Computed values

We ran HSE06 without dispersion (on r2SCAN+rVV10's structures) on P2S3 (P21/c) (scheme: MBD, parts: layers) and found that its HSE06 interlayer binding energy without van der Waals correction is -2.7 meV/Å^2.